DFT results

K4Sn9 [P21/c, no. 14] by r²SCAN -> average net Bader charge per K atom 0.79 e, average net Bader charge per Sn atom -0.35 e
Au7GaAl2 [C2/c, no. 15] by r²SCAN -> average net Bader charge per Au atom -0.67 e, average net Bader charge per Ga atom 0.76 e, average net Bader charge per Al atom 1.97 e
Li3Nd2SmTe6 [C2/m] by r²SCAN+rVV10 -> average net Bader charge per Li atom 0.91 e, average net Bader charge per Nd atom 1.76 e, average net Bader charge per Sm atom 1.76 e, average net Bader charge per Te atom -1.33 e
Sr2Ti2O5 [Cc, no. 9] by r²SCAN+U -> average net Bader charge per Sr atom 1.59 e, average net Bader charge per Ti atom 1.96 e, average net Bader charge per O atom -1.42 e
V6O13 [C2/m] by r²SCAN+U -> average net Bader charge per V atom 2.27 e, average net Bader charge per O atom -1.05 e
La2Cu3Zn [Fmmm] by r²SCAN -> average net Bader charge per La atom 1.40 e, average net Bader charge per Cu atom -0.75 e, average net Bader charge per Zn atom -0.56 e
Ti6FeSn2 [P-62m, no. 189] by r²SCAN -> average net Bader charge per Ti atom 0.96 e, average net Bader charge per Fe atom -2.37 e, average net Bader charge per Sn atom -1.68 e
SrMg2O3 [Immm, no. 71] by r²SCAN -> average net Bader charge per Sr atom 1.57 e, average net Bader charge per Mg atom 1.73 e, average net Bader charge per O atom -1.68 e
Tl2Mg3Br8 [C2/m, no. 12] by r²SCAN+rVV10 -> average net Bader charge per Tl atom 0.72 e, average net Bader charge per Mg atom 1.71 e, average net Bader charge per Br atom -0.82 e
La2Mo2C3 [C2/m, no. 12] by r²SCAN -> average net Bader charge per La atom 1.44 e, average net Bader charge per Mo atom 0.97 e, average net Bader charge per C atom -1.60 e
ThZnAsN [R-3m, no. 166] by r²SCAN -> average net Bader charge per Th atom 2.35 e, average net Bader charge per Zn atom 0.58 e, average net Bader charge per As atom -1.18 e, average net Bader charge per N atom -1.75 e
BaV3O8 [P-1, no. 2] by r²SCAN+U -> average net Bader charge per Ba atom 1.69 e, average net Bader charge per V atom 2.27 e, average net Bader charge per O atom -1.06 e
CeFe2Br8 [C2/m, no. 12] by r²SCAN+U+rVV10 -> average net Bader charge per Ce atom 2.02 e, average net Bader charge per Fe atom 1.21 e, average net Bader charge per Br atom -0.55 e
MoFeNi6 [P4/mmm, no. 123] by r²SCAN -> average net Bader charge per Mo atom 0.75 e, average net Bader charge per Fe atom 0.54 e, average net Bader charge per Ni atom -0.21 e
GaMo3S6 [Imm2] by r²SCAN -> average net Bader charge per Ga atom 1.29 e, average net Bader charge per Mo atom 1.26 e, average net Bader charge per S atom -0.84 e
Zr2CuAu3Al2 [P3m1, no. 156] by r²SCAN -> average net Bader charge per Zr atom 1.73 e, average net Bader charge per Cu atom -0.79 e, average net Bader charge per Au atom -1.88 e, average net Bader charge per Al atom 1.48 e
Co3Sn4 [C2/m, no. 12] by r²SCAN -> average net Bader charge per Co atom -0.30 e, average net Bader charge per Sn atom 0.22 e
Co2O3F [Cmce, no. 64] by r²SCAN+U -> average net Bader charge per Co atom 1.80 e, average net Bader charge per O atom -0.96 e, average net Bader charge per F atom -0.74 e
NaCaHgF6 [P42nm, no. 102] by r²SCAN -> average net Bader charge per Na atom 0.91 e, average net Bader charge per Ca atom 1.69 e, average net Bader charge per Hg atom 1.63 e, average net Bader charge per F atom -0.70 e
Cs3La2ScSe6 [C2/m] by r²SCAN+rVV10 -> average net Bader charge per Cs atom 0.77 e, average net Bader charge per La atom 1.85 e, average net Bader charge per Sc atom 1.84 e, average net Bader charge per Se atom -1.31 e
NbV5Mo2 [I4/mmm, no. 139] by r²SCAN -> average net Bader charge per Nb atom -0.05 e, average net Bader charge per V atom 0.37 e, average net Bader charge per Mo atom -0.90 e
SrY4Te6 [Cmcm, no. 63] by r²SCAN+rVV10 -> average net Bader charge per Sr atom 1.49 e, average net Bader charge per Y atom 1.74 e, average net Bader charge per Te atom -1.41 e
AuSn5Se4 [I4/mmm, no. 139] by r²SCAN+rVV10 -> average net Bader charge per Au atom -0.79 e, average net Bader charge per Sn atom 0.88 e, average net Bader charge per Se atom -0.90 e
NaBa4F10 [C2/m] by r²SCAN -> average net Bader charge per Na atom 0.91 e, average net Bader charge per Ba atom 1.72 e, average net Bader charge per F atom -0.78 e